Simulation summary

* Na4CuAu (I422): r2SCAN meta-GGA magnetic moment 0.00 μB/atom
* Bi9Zn2Br9 (P321): r2SCAN meta-GGA magnetic moment 0.00 μB/atom
* LaRh2Al (R-3m): r2SCAN meta-GGA magnetic moment 0.00 μB/atom
* Nd6O8(O2) (C2/m): r2SCAN meta-GGA (remark: 4f moments left out) magnetic moment 0.00 μB/atom
* BaCeN2 (P6_3/mmc): r2SCAN+rVV10 magnetic moment 0.00 μB/atom
* LiCoAl2 (Fm-3m): DFT (PBEsol) magnetic moment 0.00 μB/atom
* HfTi2Mo2 (I4/mmm): DFT (PBE) magnetic moment 0.00 μB/atom
* Cr2SnO6 (P42/mnm): r2SCAN meta-GGA magnetic moment 0.44 μB/atom
* PdCdSb (F-43m): r2SCAN+rVV10 magnetic moment 0.00 μB/atom
* CrTiF5 (C2/m): DFT (PBE) magnetic moment 0.00 μB/atom [measured: CrTiF5 (phase not stated): saturation moment per atom 0.243 μB (4.2 K)]
* Ac2CrMoO6 (P2_1/m): r2SCAN+U magnetic moment 0.00 μB/atom
* NiMnO2 (R-3m): r2SCAN+rVV10 magnetic moment 0.00 μB/atom
* LaRhAlSi (Cmcm): r2SCAN meta-GGA magnetic moment 0.00 μB/atom
* Ta4GeTe2 (I4/mmm): DFT (PBE) magnetic moment 0.00 μB/atom
* Al3RhO6 (Cm): r2SCAN+rVV10 magnetic moment 0.00 μB/atom
* Ba3Fe2RuO9 (R-3m): r2SCAN meta-GGA magnetic moment 0.06 μB/atom